Formula & Symmetry & Method & net magnetization [T] \\
\hline
(NH$_4$)$_2$TiF$_5$ & Pnma, orthorhombic & r2SCAN+U+rVV10 & 0.089 \\